Computed values

WMnNi14 [P4/mmm]; r2SCAN; unsigned on-site spin magnetic moment (Mn, w/ SOC) 3.67 μB; total spin moment (SOC included) 11.09 μB per formula unit
PuMgCa2O6 [#14]; r2SCAN; unsigned on-site spin magnetic moment (Pu, w/ SOC) 0.03 μB; total spin moment (SOC included) 0.02 μB per formula unit